crystal; space group; case; functional; remark; result
orthorhombic AsCdPSn; #24; Li substituting for Cd (LiCd), in the growth that favours it most; r2SCAN+rVV10 with HSE06 band edges; -; formation energy with Fermi level in mid gap 0.59 eV
C8H6AgNO2; P21/c; -; r2SCAN+rVV10; -; "mean Bader basin volume (Ag) 23.9 Å³; mean Bader basin volume (C) 9.3 Å³; mean Bader basin volume (O) 15.3 Å³; mean Bader basin volume (N) 12.5 Å³; mean Bader basin volume (H) 5.4 Å³"
rhombohedral boron monoselenide (BSe); #166; -; r2SCAN+rVV10; -; "energy above hull 12 meV/atom; cohesive energy 4.73 eV/atom; density 4.59 g/cm³"
monoclinic bismuth orthotantalate (BiTaO4); #15; -; r²SCAN; -; "mean Bader charge (Bi) 2.07 e; mean Bader charge (Ta) 2.98 e; mean Bader charge (O) -1.26 e"
monoclinic Ag2SeTe3Y2; #8; CB electrons; r2SCAN + spin-orbit coupling; The undoped crystal's own electrons and holes change the coefficient by 10 μV/K or more up to 10¹⁸ per cm³ at 900 K, and the second set's often at heavier doping and lower temperature too. Those values hang on the gap, and on giving electrons and holes the same relaxation time. r2SCAN usually makes a gap too narrow. HSE06 gives these bands a gap of 1.23 eV; "Seebeck coefficient at 300 K (doping 1e+18 per cm³) -498 μV/K; Seebeck coefficient at 300 K (doping 1e+19 per cm³) -301 μV/K; Seebeck coefficient at 300 K (doping 1e+20 per cm³) -120 μV/K; Seebeck coefficient at 300 K (doping 1e+21 per cm³) -39 μV/K"
scheelite-type rubidium perrhenate; -; -; r²SCAN; -; "hole mass (in the ab plane) 9.2 m_e; hole mass (along c) 14 m_e"
(101) orthorhombic CoCrSi surface; #62; CrSi termination above Cr, from the bulk band edges; HSE06; -; surface ionization energy 4.21 eV
(100) tetragonal Al2AuZr2 surface; #127; 16.4 Å film; WC; -; work function 3.44 eV
InAl2PAs2; I-4m2; -; TM; -; electron effective mass 0.34 electron masses
CuHg2AlS4; I-4; -; r²SCAN; -; "quadrupole coupling size (Al) 1.00 MHz; highest NQR line (Al) 0.301 MHz; field gradient Vzz (S) -3.63 ×10²¹ V/m²; field gradient's asymmetry (S) 0.13; quadrupole coupling size (S) 6.09 MHz; highest NQR line (S) 3.05 MHz"
rhombohedral F6LiPu; #148; -; r²SCAN; -; hole mass (along c) 33 m_e
triclinic Ca2CuO6W; #2; temperature: 300; r2SCAN+U; -; "share of the heat-carrying phonons' scattering that is by four-phonon collisions at 300 K by the Boltzmann equation in r2SCAN+U 9.7 %; free path beyond which half of the heat is carried at 300 K by the Boltzmann equation in r2SCAN+U 23.9 nm"